When CaNi4As3 (P4/mmm) is calculated with DFT (r2SCAN), the elastic shear modulus is 42.9 GPa, the tensile modulus is 114 GPa, the Poisson ratio (ν) is 0.33, the density is 6.85 g cm⁻³, the bulk modulus B is 111 GPa and the elastic anisotropy (universal index) is 0.71.
We ran hybrid DFT (HSE06) on Ga2Al2Te5Se (P1) and found that its computed VBM–CBM gap is 1.85 eV.